Simulation summary

A silicon dopant on a nitrogen site in sodalite-type Mg4P6N12S (defect formation energy minimized over growth conditions) was studied in r2SCAN with HSE06 band edges, where its formation energy with Fermi level at valence band top (charge +2) equals 1.60 eV, its formation energy with Fermi level at valence band top (charge +1) equals 2.85 eV, its formation energy with Fermi level at valence band top (charge 0) equals 6.11 eV and its formation energy with Fermi level at valence band top (charge -1) equals 10.18 eV.
Co1 La8 Ni2 (space group C2/m) was studied in DFT (r2SCAN), where its mean Bader charge (La) equals 0.61 e, its mean Bader charge (Co) equals -1.56 e and its mean Bader charge (Ni) equals -1.65 e.
Within r2SCAN+rVV10, cubic LaAlO3(100) deposited on tetragonal SnO(001) is found to have a work of separation of 0.69 J/m², a shortest distance across of 2.11 Å and an interface dipole of -1.40 eV.
TlLa7Cl12 (space group R-3) was studied in r2SCAN+rVV10, where its energy above hull equals 90 meV/atom, its cohesive energy equals 4.67 eV/atom, its density equals 4.30 g/cm³ and its formation energy with spin-orbit coupling equals -2.295 eV/atom.
Sb6 Se3 Te1 (space group Pm) was studied in DFT (r2SCAN), where its volume equals 29.5 Å³ per atom.
Within DFT (r2SCAN), a neutral tantalum-on-copper antisite defect in Cu2 Pt9 Ta1 (space group P4/mmm) (24-site supercell, all Δμ = 0 relative to the elemental phases) is found to have a formation energy of -2.92 eV.
Within DFT (r2SCAN), Nb3 S5 (space group P1) is found to have an electrons per atom (filled shells, Nb 4d) of 4.1, an electrons per atom (filled shells, S 3p) of 4.4 and a band centre from the Fermi level (filled shells, S 3p) of -4.27 eV.
tetragonal Zr2Si(101) deposited on fcc Cu(111) was studied in r2SCAN+rVV10, where its work of separation equals 3.04 J/m², its shortest distance across equals 2.33 Å and its contact potential equals -1.56 eV.